PdFeZr2 in No. 123, (110) surface plane, 6.8 Å thick layer by PBEsol+DMFT → Sommerfeld coefficient γ 12.844 mJ/(mol K²)
Ni2GeSb in No. 187 by PBEsol+DMFT → Sommerfeld coefficient γ 6.304 mJ/(mol K²)
Fe2VTiTa4 in No. 123 by PBEsol+DMFT → Sommerfeld coefficient γ 18.840 mJ/(mol K²)
RuZr2Si2 in No. 71 by PBEsol+DMFT → Sommerfeld coefficient γ 6.730 mJ/(mol K²)
CuRuYLa in No. 216 by r2SCAN meta-GGA → energy above the ground-state hull 94 meV atom⁻¹, energy of cohesion 4.76 eV atom⁻¹, electronic density of states at the Fermi level N(E_F) 0.65 per eV per atom, γ_band 6.12 mJ/(mol K²), volumetric mass density 7.55 g/cm^3
MgCdSe2 in Pmc21 by r²SCAN+rVV10 → isochoric heat capacity C_V at T = 50 K 36.4 J/(mol K), isochoric heat capacity C_V at T = 100 K 65.2 J/(mol K), isochoric heat capacity C_V at T = 200 K 87.6 J/(mol K), isochoric heat capacity C_V at T = 298 K 94.0 J/(mol K), isochoric heat capacity C_V at T = 600 K 98.4 J/(mol K), isochoric heat capacity C_V at T = 1000 K 99.2 J/(mol K)
Pt2BaAs2 in No. 11 by r2SCAN meta-GGA → energy above the ground-state hull 63 meV atom⁻¹, energy of cohesion 4.68 eV atom⁻¹, electronic density of states at the Fermi level N(E_F) 0.56 per eV per atom, γ_band 6.60 mJ/(mol K²), volumetric mass density 10.63 g/cm^3, SOC-corrected formation energy -0.830 eV atom⁻¹
CuCOPF6 in No. 198 by a learned potential, harmonic, at constant volume, without any electrons' part, on a structure that the potential relaxed and DFT didn't → harmonic vibrational heat capacity at T = 298 K using a machine-learning force field (MLFF) 179 J/(mol K)
Co2GdGe2 in No. 139 by PBEsol+DMFT (remark: not the ground state) → Sommerfeld coefficient γ 9.520 mJ/(mol K²)
V10SrO15 in No. 64 by r²SCAN+U → phonon entropy S_ph(50 K) 26 J/(mol K), phonon entropy S_ph(100 K) 91 J/(mol K), phonon entropy S_ph(200 K) 270 J/(mol K), phonon entropy S_ph(298 K) 442 J/(mol K), phonon entropy S_ph(600 K) 829 J/(mol K), phonon entropy S_ph(1000 K) 1144 J/(mol K)
Ti2CP in No. 194 by r2SCAN meta-GGA → energy above the ground-state hull 20 meV atom⁻¹, energy of cohesion 6.22 eV atom⁻¹, electronic density of states at the Fermi level N(E_F) 0.61 per eV per atom, γ_band 5.72 mJ/(mol K²), volumetric mass density 4.57 g/cm^3
Ga2Nb4N in No. 55 by r2SCAN meta-GGA → energy above the ground-state hull 130 meV atom⁻¹, energy of cohesion 5.76 eV atom⁻¹, electronic density of states at the Fermi level N(E_F) 0.42 per eV per atom, γ_band 6.93 mJ/(mol K²), volumetric mass density 7.93 g/cm^3
Sn3ZnPt4Ba2 in No. 115 by r2SCAN meta-GGA → energy above the ground-state hull 39 meV atom⁻¹, energy of cohesion 4.62 eV atom⁻¹, electronic density of states at the Fermi level N(E_F) 0.52 per eV per atom, γ_band 12.3 mJ/(mol K²), volumetric mass density 10.4 g/cm^3, SOC-corrected formation energy -0.779 eV atom⁻¹
Mg2Te3O8 in No. 15 by r2SCAN meta-GGA → isochoric heat capacity C_V at T = 50 K 42 J/(mol K), isochoric heat capacity C_V at T = 100 K 104 J/(mol K), isochoric heat capacity C_V at T = 200 K 196 J/(mol K), isochoric heat capacity C_V at T = 298 K 247 J/(mol K), isochoric heat capacity C_V at T = 600 K 300 J/(mol K), isochoric heat capacity C_V at T = 1000 K 315 J/(mol K)
KNiF5 in P212121 by r²SCAN, harmonic → ratio of the frequencies just above and just below the lowest phonon gap in r2SCAN (1 for a gapless spectrum) 1.17, vibrational zero-point energy at the r²SCAN level 57.3 meV atom⁻¹, S_vib(298 K, r2SCAN) 170.8 J/(mol K)
CoSrC in No. 14 by r2SCAN meta-GGA → energy above the ground-state hull 97 meV atom⁻¹, energy of cohesion 4.71 eV atom⁻¹, electronic density of states at the Fermi level N(E_F) 0.13 per eV per atom, γ_band 0.93 mJ/(mol K²), volumetric mass density 5.49 g/cm^3
monoclinic AlCe3 by r2SCAN meta-GGA → energy above the ground-state hull 11 meV atom⁻¹, energy of cohesion 4.10 eV atom⁻¹, electronic density of states at the Fermi level N(E_F) 1.78 per eV per atom, γ_band 16.76 mJ/(mol K²), volumetric mass density 7.04 g/cm^3 [measured: AlCe3 (hexagonal, P63/mmc): density 6.342 g/cm³ (X-ray density); AlCe3 (α, Ni3Sn type, P63/mmc): Sommerfeld coefficient 255.2 mJ/(mol K²) (high-temperature value, above magnetic order, specific heat)]
ScRhPo in F-43m by r2SCAN meta-GGA → energy above the ground-state hull 0.0 meV atom⁻¹, energy of cohesion 4.82 eV atom⁻¹, electronic density of states at the Fermi level N(E_F) 0.015 per eV per atom, γ_band 0.12 mJ/(mol K²), volumetric mass density 8.95 g/cm^3, SOC-corrected formation energy -0.840 eV atom⁻¹
Y2WMoSi2C in Cm by r2SCAN meta-GGA → energy above the ground-state hull 0.0 meV atom⁻¹, energy of cohesion 6.18 eV atom⁻¹, electronic density of states at the Fermi level N(E_F) 0.25 per eV per atom, γ_band 4.13 mJ/(mol K²), volumetric mass density 7.10 g/cm^3, SOC-corrected formation energy -0.632 eV atom⁻¹
Eu11Cd6Sb12 in C2/m by r²SCAN+rVV10 → energy above the ground-state hull 0.0 meV atom⁻¹, energy of cohesion 3.32 eV atom⁻¹, electronic density of states at the Fermi level N(E_F) 0.16 per eV per atom, γ_band 11.0 mJ/(mol K²), volumetric mass density 7.23 g/cm^3, SOC-corrected formation energy -0.979 eV atom⁻¹
Pt3In2 by r2SCAN meta-GGA → relative volume of formation -4.19 %, formation energy -281.0 kJ/mol, decomposition energy (compound minus competing phases) -29.0 kJ/mol, E 166 GPa, bulk modulus B 144 GPa, shear modulus 64 GPa
TaTi2O6 in P42/mnm, (001) surface, 4.5 Å film by PBEsol+DMFT → Sommerfeld coefficient γ 21.159 mJ/(mol K²)
AlV2O6 in No. 12, lattice fixed to that of V2InO6 by PBEsol+DMFT → Sommerfeld coefficient γ 36.900 mJ/(mol K²)
BiYSe3 in No. 11 by r²SCAN+rVV10 → phonon entropy S_ph(50 K) 35.5 J/(mol K), phonon entropy S_ph(100 K) 89.0 J/(mol K), phonon entropy S_ph(200 K) 163.5 J/(mol K), phonon entropy S_ph(298 K) 211.0 J/(mol K), phonon entropy S_ph(600 K) 296.5 J/(mol K), phonon entropy S_ph(1000 K) 360.0 J/(mol K)
HgSnS2 in No. 160 by PET-OMAD-S (machine-learned potential) → lowest zone-center optical phonon frequency (negative if imaginary) 22.35 cm-1, mean coefficient of linear thermal expansion at room temperature 7.759 ppm/K, α_⊥c(300 K) 11.28 ppm/K, linear thermal expansion coefficient parallel to the c axis at room temperature 0.712 ppm/K, Grüneisen parameter at room temperature 0.590, Cp (300 K) 95.84 J/(mol K)
In4Rh2SrBa in No. 38 by r2SCAN meta-GGA → energy above the ground-state hull 5 meV atom⁻¹, energy of cohesion 3.63 eV atom⁻¹, electronic density of states at the Fermi level N(E_F) 0.45 per eV per atom, γ_band 8.56 mJ/(mol K²), volumetric mass density 7.36 g/cm^3
B19 PtMo, sheared by +3.6% between the [010] and [001] axes by PBEsol+DMFT → Sommerfeld coefficient γ 3.792 mJ/(mol K²)
Ca2Ag2Al in C2/m by r2SCAN meta-GGA → energy above the ground-state hull 39 meV atom⁻¹, energy of cohesion 3.00 eV atom⁻¹, electronic density of states at the Fermi level N(E_F) 0.62 per eV per atom, γ_band 7.30 mJ/(mol K²), volumetric mass density 4.37 g/cm^3
Ru3YbB2 in No. 191 by r2SCAN meta-GGA → energy above the ground-state hull 0.0 meV atom⁻¹, energy of cohesion 5.97 eV atom⁻¹, electronic density of states at the Fermi level N(E_F) 0.98 per eV per atom, γ_band 13.86 mJ/(mol K²), volumetric mass density 10.64 g/cm^3, SOC-corrected formation energy -0.434 eV atom⁻¹
LaAmS3 in Pnma by r2SCAN meta-GGA → energy above the ground-state hull 15 meV atom⁻¹, energy of cohesion 5.27 eV atom⁻¹, electronic density of states at the Fermi level N(E_F) 0.44 per eV per atom, γ_band 5.25 mJ/(mol K²), volumetric mass density 6.60 g/cm^3, SOC-corrected formation energy -2.284 eV atom⁻¹
Mo5V6Ta in No. 65 by r2SCAN meta-GGA → energy above the ground-state hull 42 meV atom⁻¹, energy of cohesion 5.45 eV atom⁻¹, electronic density of states at the Fermi level N(E_F) 0.91 per eV per atom, γ_band 25.8 mJ/(mol K²), volumetric mass density 9.22 g/cm^3, SOC-corrected formation energy -0.102 eV atom⁻¹
Ga4Mg7Ba2Rb2F24 in No. 227 by r²SCAN, quasi-harmonic to first order, at constant pressure, with the electrons' part, if any → constant-pressure heat capacity C_p at room temperature computed with the r2SCAN functional 885 J/(mol K)